compound & symmetry & theory & result \\
\hline
La-Co-In compound LaCoIn$_{5}$ & P4/mmm & r2SCAN+rVV10 & unit cell volume (7 atoms) 161.3 Å³ \\
pyrochlore lanthanum hafnate & Fd$\bar{3}$m & r2SCAN+D3(BJ) & unit cell volume 1242 Å³; number of formula units Z 8; volume per atom 14.11 Å³ \\
BaEuSi4 & P-3m1 & PBE+D4+U & unit cell volume (6 atoms) 138.1 Å³ \\
tungsten copper selenide (WCuSe$_{2}$) & P6$_{3}$mc & PBEsol & unit cell volume (Z = 2) 139.0 Å³ \\
Ni & Fm-3m & MACE-MPA-0 (machine-learned potential) & unit cell volume (4 atoms) 43.66 Å³; volume per atom 10.92 Å³ \\
Nb-Co-Cu compound Nb$_{2}$Co$_{3}$Cu & R$\bar{3}$m & PBEsol & unit cell volume (hexagonal axes) 224.8 Å³; number of formula units Z 3 \\
SrGaP$_{2}$O$_{8}$ & C2/m & PBEsol & unit cell volume (24 atoms) 304.2 Å³; volume per atom 12.67 Å³ \\
alpha2-trititanium aluminide & - & LDA & unit cell volume (8 atoms) 124.7 Å³ \\